r2SCAN run on Sr6ScGaB6O18 in R-3, no. 148, at 600 K finished: median phonon mean free path for heat conduction = 12 nm, median vg (heat carriers) = 3.3 km/s, median relaxation time τ of the heat carriers = 3.6 ps
r2SCAN run on Rb3P6N11 in P4132, no. 213, at 600 K finished: median phonon mean free path for heat conduction = 2.9 nm, median vg (heat carriers) = 2.2 km/s, median relaxation time τ of the heat carriers = 3.3 ps
r²SCAN+U run on NiZnP2O7 in P-1, no. 2, at 300 K finished: median phonon mean free path for heat conduction = 32 nm, median vg (heat carriers) = 3.5 km/s, median relaxation time τ of the heat carriers = 7.7 ps
r2SCAN run on Au2BaP4 in Fddd, no. 70, at 300 K finished: median phonon mean free path for heat conduction = 9.7 nm, median vg (heat carriers) = 1.7 km/s, median relaxation time τ of the heat carriers = 4.8 ps
r2SCAN run on Gd2HfO5 in C2/c, at 600 K finished: median phonon mean free path for heat conduction = 1.7 nm, median vg (heat carriers) = 1.8 km/s, median relaxation time τ of the heat carriers = 1.0 ps
r2SCAN run on NaHg2O2I in P6222, at 300 K finished: median phonon mean free path for heat conduction = 16 nm, median vg (heat carriers) = 1.5 km/s, median relaxation time τ of the heat carriers = 10 ps
r2SCAN run on PbGa2O4 in Ama2, at 300 K finished: median phonon mean free path for heat conduction = 4.0 nm, median vg (heat carriers) = 1.8 km/s, median relaxation time τ of the heat carriers = 2.6 ps
r²SCAN+U run on MnDy2BaO5 in Pnma, no. 62, at 300 K finished: median phonon mean free path for heat conduction = 45 nm, median vg (heat carriers) = 2.6 km/s, median relaxation time τ of the heat carriers = 13 ps